Computed values

Al₂AsIn₈P₆Sb₃ [Pm, monoclinic] by DFT-LDA → volume of the unit cell (20 atoms) 532.0 Å³